Calculated properties

cubic ZrRu2Ge (space group Fm-3m) by DFT (r2SCAN) => arithmetic mean of the phonon frequencies 183 cm^-1, Debye temperature from the first moment of the phonon density of states 351 K, max. phononic bandgap width 0 cm^-1, ZPE 34.1 meV atom⁻¹, specific isochoric heat capacity cv at T = 298 K 0.255 kJ/(kg K)
tetragonal ordered CuGa0.5Al0.5S2 (space group I-4) by DFT (r2SCAN) => average Cu vibrational frequency ωav 116 cm^-1, average Ga vibrational frequency ωav 181 cm^-1, average Al vibrational frequency ωav 327 cm^-1, average S vibrational frequency ωav 284 cm^-1
Ca3Te2Se (space group Immm) by r2SCAN+rVV10 => average Ca vibrational frequency ωav 164 cm^-1, average Te vibrational frequency ωav 98 cm^-1, average Se vibrational frequency ωav 116 cm^-1
orthorhombic SrB5O7F3 (space group Cmc21) by DFT (r2SCAN) => average Sr vibrational frequency ωav 144 cm^-1, average B vibrational frequency ωav 896 cm^-1, average O vibrational frequency ωav 600 cm^-1, average F vibrational frequency ωav 350 cm^-1
linzhiite (FeSi2) by DFT (r2SCAN) => average Fe vibrational frequency ωav 250 cm^-1, average Si vibrational frequency ωav 330 cm^-1
monoclinic MoCuO3F2 (space group P21/m) by DFT (r2SCAN) => average Cu vibrational frequency ωav 206 cm^-1, average Mo vibrational frequency ωav 294 cm^-1, average O vibrational frequency ωav 458 cm^-1, average F vibrational frequency ωav 297 cm^-1
tetragonal BiNi2Y5 (space group I4/mcm) by DFT (r2SCAN) => average Y vibrational frequency ωav 111 cm^-1, average Ni vibrational frequency ωav 120 cm^-1, average Bi vibrational frequency ωav 77 cm^-1
pyrochlore In2Pt2O7 by DFT (r2SCAN) => average Pt vibrational frequency ωav 213 cm^-1, average In vibrational frequency ωav 154 cm^-1, average O vibrational frequency ωav 505 cm^-1
orthorhombic Cr2MgAg2O8 (space group Amm2) by DFT (r2SCAN) => average Ag vibrational frequency ωav 90 cm^-1, average Mg vibrational frequency ωav 293 cm^-1, average Cr vibrational frequency ωav 429 cm^-1, average O vibrational frequency ωav 420 cm^-1
AuSb2Xe2F12 (space group P-1) by r2SCAN+rVV10 => average Au vibrational frequency ωav 90 cm^-1, average Sb vibrational frequency ωav 238 cm^-1, average Xe vibrational frequency ωav 72 cm^-1, average F vibrational frequency ωav 312 cm^-1